Calculated properties

monoclinic ZrO2 in P21/c, Sc at the Zr position paired with N at the O position / PBE0 (remark: the host may rearrange around N_O–Sc_Zr(+3)) / binding energy of the complex ((N_O–Sc_Zr)³⁺ from N_O⁴⁺ + Sc_Zr⁻, energy released on pairing) 1.11 eV